DFT results

With r²SCAN, we obtain for Sr2Ag7Ga [P-4m2] a negative ratio of transverse to axial strain of 0.43, a theoretical density of 7.22 g/cm³ and an inverse volume compressibility of 55.0 GPa.